PBEsol predicts that Zn2C [P63/mmc] (on the lattice of Al2C) has a lowest optical phonon frequency at Γ (imaginary shown as negative) of 21.39 cm^-1. r2SCAN+U+rVV10 predicts that RbTl2VCl5 [Immm] has a V-projected spin moment magnitude from a calculation with spin-orbit coupling of 2.43 μ_B.